Calculated properties

* Nb<sub>3</sub>MnMg<sub>4</sub>N<sub>8</sub> (space group R-3m): DFT-r2SCAN E above hull 77 meV per atom, cohesive energy E<sub>c</sub> 5.35 eV/atom, density of states at the Fermi level 0.35 per eV per atom, unrenormalized Sommerfeld coefficient γ<sub>0</sub> 13.1 mJ/(mol K²), ρ 5.44 g/cm³
* ordered Hf<sub>0.75</sub>Ti<sub>0.25</sub>N (space group Pmm2): PBEsol+DMFT γ<sub>el</sub> 1.322 mJ/(mol K²)
* PaLa<sub>3</sub>K<sub>4</sub>S<sub>8</sub> (space group R-3m): r2SCAN+rVV10 E above hull 31 meV per atom, cohesive energy E<sub>c</sub> 5.06 eV/atom, density of states at the Fermi level 0.45 per eV per atom, unrenormalized Sommerfeld coefficient γ<sub>0</sub> 17.0 mJ/(mol K²), ρ 3.93 g/cm³, spin-orbit-corrected formation energy per atom -2.071 eV/atom
* Zr2IrPd (space group Amm2): DFT-r2SCAN E above hull 18 meV per atom, cohesive energy E<sub>c</sub> 6.50 eV/atom, density of states at the Fermi level 0.80 per eV per atom, unrenormalized Sommerfeld coefficient γ<sub>0</sub> 7.56 mJ/(mol K²), ρ 10.76 g/cm³, spin-orbit-corrected formation energy per atom -0.840 eV/atom
* SnPt<sub>2</sub>Ni<sub>8</sub> (space group C2/m): DFT-r2SCAN E above hull 70 meV per atom, cohesive energy E<sub>c</sub> 4.79 eV/atom, density of states at the Fermi level 1.13 per eV per atom, unrenormalized Sommerfeld coefficient γ<sub>0</sub> 29.3 mJ/(mol K²), ρ 12.07 g/cm³, spin-orbit-corrected formation energy per atom -0.072 eV/atom
* Co<sub>4</sub>Nb<sub>2</sub>V<sub>3</sub>Hf<sub>3</sub> (space group I4/mmm): PBEsol+DMFT γ<sub>el</sub> 74.18 mJ/(mol K²)
* Zn<sub>2</sub>O<sub>2</sub>F<sub>4</sub> (space group C2/m): r2SCAN+rVV10 molar heat capacity at constant volume at 50 K 52.0 J/(mol K), molar heat capacity at constant volume at 100 K 96.8 J/(mol K), molar heat capacity at constant volume at 200 K 149.6 J/(mol K), molar heat capacity at constant volume at 298 K 169.6 J/(mol K), molar heat capacity at constant volume at 600 K 188.0 J/(mol K), molar heat capacity at constant volume at 1000 K 194.4 J/(mol K)
* InCuLa<sub>4</sub> (space group C2/c): DFT-r2SCAN E above hull 75 meV per atom, cohesive energy E<sub>c</sub> 3.91 eV/atom, density of states at the Fermi level 1.07 per eV per atom, unrenormalized Sommerfeld coefficient γ<sub>0</sub> 15.12 mJ/(mol K²), ρ 6.60 g/cm³